First-principles data

| Formula | Symmetry | Functional | Occupation n_4p per Ga atom | EF-referenced center of mass of the occupied Ga 4p partial DOS [eV] |
|---|---|---|---|---|
| Ga₂Fe₇Y₃ | R-3m, rhombohedral | r2SCAN | 2.6 | -3.00 |